With r2SCAN+U, we obtain for double perovskite Ca2MnReO6 (P21/c) a Bader volume averaged over Ca sites of 11.4 Å3, a Bader volume averaged over Mn sites of 9.3 Å3, a Bader volume averaged over Re sites of 9.3 Å3 and a Bader volume averaged over O sites of 12.9 Å3.
With r²SCAN, we obtain for La₃Rh₂In₄ (P6̄) a Bader volume averaged over La sites of 23.2 Å3, a Bader volume averaged over Rh sites of 24.6 Å3 and a Bader volume averaged over In sites of 26.4 Å3.
Calculations on Nb2F5 (Im-3m) with r²SCAN yield a Bader volume averaged over Nb sites of 12.1 Å3 and a Bader volume averaged over F sites of 13.5 Å3.
With r²SCAN, we obtain for SrY₅Zn₆ (Cmmm) a Bader volume averaged over Sr sites of 19.4 Å3, a Bader volume averaged over Y sites of 18.0 Å3 and a Bader volume averaged over Zn sites of 28.7 Å3.